First-principles data

tetragonal intermetallic CaMg6In2 (P4/mmm) by DFT-r2SCAN (remark: metallic, and in good metals electrons carry most of the heat) -> ratio of bulk modulus to shear modulus 3.02, longitudinal elastic wave velocity (vl) 4.31 km/s, shear-wave speed cs 2.07 km/s, Debye sound velocity vD 2.32 km/s, Debye temperature 237 K, minimum lattice thermal conductivity κ_min 0.55 W m-1 K-1
hexagonal barium strontium yttrium oxide (BaSr2Y6O12) (P-6) by DFT-r2SCAN -> ratio of bulk modulus to shear modulus 1.88, longitudinal elastic wave velocity (vl) 6.19 km/s, shear-wave speed cs 3.45 km/s, Debye sound velocity vD 3.84 km/s, Debye temperature 464 K, minimum lattice thermal conductivity κ_min 1.2 W m-1 K-1
monoclinic SrTiGeO5 (P21/c) by DFT-r2SCAN -> ratio of bulk modulus to shear modulus 2.41, longitudinal elastic wave velocity (vl) 6.18 km/s, shear-wave speed cs 3.19 km/s, Debye sound velocity vD 3.58 km/s, Debye temperature 455 K, minimum lattice thermal conductivity κ_min 1.3 W m-1 K-1
triclinic silver palladium fluoride (AgPdF6) (P-1) by DFT-r2SCAN -> ratio of bulk modulus to shear modulus 2.34, longitudinal elastic wave velocity (vl) 3.32 km/s, shear-wave speed cs 1.73 km/s, Debye sound velocity vD 1.94 km/s, Debye temperature 244 K, minimum lattice thermal conductivity κ_min 0.67 W m-1 K-1
ThCr2Si2-type SmCo2Si2 by DFT-r2SCAN (remark: metallic, and in good metals electrons carry most of the heat) -> ratio of bulk modulus to shear modulus 1.44, longitudinal elastic wave velocity (vl) 6.31 km/s, shear-wave speed cs 3.79 km/s, Debye sound velocity vD 4.19 km/s, Debye temperature 507 K, minimum lattice thermal conductivity κ_min 1.3 W m-1 K-1
orthorhombic intermetallic La2PdZn5 (Cmcm) by DFT-r2SCAN (remark: metallic, and in good metals electrons carry most of the heat) -> ratio of bulk modulus to shear modulus 3.31, longitudinal elastic wave velocity (vl) 3.79 km/s, shear-wave speed cs 1.76 km/s, Debye sound velocity vD 1.98 km/s, Debye temperature 216 K, minimum lattice thermal conductivity κ_min 0.55 W m-1 K-1
monoclinic SrPd(SeO3)2 (C2/c) by DFT-r2SCAN -> ratio of bulk modulus to shear modulus 2.67, longitudinal elastic wave velocity (vl) 3.97 km/s, shear-wave speed cs 1.98 km/s, Debye sound velocity vD 2.22 km/s, Debye temperature 263 K, minimum lattice thermal conductivity κ_min 0.70 W m-1 K-1
orthorhombic intermetallic Zr3Rh2Cu (Cmmm) by DFT-r2SCAN (remark: metallic, and in good metals electrons carry most of the heat) -> ratio of bulk modulus to shear modulus 4.10, longitudinal elastic wave velocity (vl) 4.95 km/s, shear-wave speed cs 2.12 km/s, Debye sound velocity vD 2.40 km/s, Debye temperature 275 K, minimum lattice thermal conductivity κ_min 0.76 W m-1 K-1
orthorhombic intermetallic BaLaMg4Pt2 (Amm2) by DFT-r2SCAN (remark: metallic, and in good metals electrons carry most of the heat) -> ratio of bulk modulus to shear modulus 2.02, longitudinal elastic wave velocity (vl) 3.61 km/s, shear-wave speed cs 1.97 km/s, Debye sound velocity vD 2.20 km/s, Debye temperature 224 K, minimum lattice thermal conductivity κ_min 0.49 W m-1 K-1
cubic intermetallic PrV2Al20 (Fd-3m) by DFT-r2SCAN (remark: metallic, and in good metals electrons carry most of the heat) -> ratio of bulk modulus to shear modulus 1.56, longitudinal elastic wave velocity (vl) 7.32 km/s, shear-wave speed cs 4.30 km/s, Debye sound velocity vD 4.77 km/s, Debye temperature 558 K, minimum lattice thermal conductivity κ_min 1.4 W m-1 K-1
LaMg2Al2 (I4/mmm) by DFT-r2SCAN (remark: metallic, and in good metals electrons carry most of the heat) -> ratio of bulk modulus to shear modulus 1.35, longitudinal elastic wave velocity (vl) 5.72 km/s, shear-wave speed cs 3.49 km/s, Debye sound velocity vD 3.86 km/s, Debye temperature 397 K, minimum lattice thermal conductivity κ_min 0.84 W m-1 K-1
monoclinic calcium palladium nitride (Ca6Pd2N) (P21/c) by DFT-r2SCAN (remark: metallic, and in good metals electrons carry most of the heat) -> ratio of bulk modulus to shear modulus 2.15, longitudinal elastic wave velocity (vl) 4.30 km/s, shear-wave speed cs 2.30 km/s, Debye sound velocity vD 2.57 km/s, Debye temperature 257 K, minimum lattice thermal conductivity κ_min 0.56 W m-1 K-1
orthorhombic rhodium iridium silicide (RhIr3Si2) (Pmc21) by DFT-r2SCAN (remark: metallic, and in good metals electrons carry most of the heat) -> ratio of bulk modulus to shear modulus 2.65, longitudinal elastic wave velocity (vl) 5.32 km/s, shear-wave speed cs 2.66 km/s, Debye sound velocity vD 2.99 km/s, Debye temperature 375 K, minimum lattice thermal conductivity κ_min 1.1 W m-1 K-1
Y3Ag4MnS8 (C2/m) by DFT-r2SCAN -> ratio of bulk modulus to shear modulus 3.65, longitudinal elastic wave velocity (vl) 4.03 km/s, shear-wave speed cs 1.81 km/s, Debye sound velocity vD 2.04 km/s, Debye temperature 220 K, minimum lattice thermal conductivity κ_min 0.56 W m-1 K-1
orthorhombic nickel platinum sulfide (Ni2PtS4) (Imma) by DFT-r2SCAN (remark: metallic, and in good metals electrons carry most of the heat) -> ratio of bulk modulus to shear modulus 2.13, longitudinal elastic wave velocity (vl) 5.07 km/s, shear-wave speed cs 2.72 km/s, Debye sound velocity vD 3.04 km/s, Debye temperature 358 K, minimum lattice thermal conductivity κ_min 0.92 W m-1 K-1
Cu3(CO3)2(OH)2 (P21/c) by DFT-r2SCAN -> ratio of bulk modulus to shear modulus 2.12, longitudinal elastic wave velocity (vl) 4.66 km/s, shear-wave speed cs 2.51 km/s, Debye sound velocity vD 2.80 km/s, Debye temperature 385 K, minimum lattice thermal conductivity κ_min 1.1 W m-1 K-1